Calculated properties

We ran PET-OMat-S (machine-learned potential) on Ca2ZnTe3 [P6322, #182] (remark: doubtful: the cell and its end members may not have kept one structure) and found that its formation energy referenced to the P63/mmc phases of CaTe and ZnTe is 75.73 meV atom⁻¹.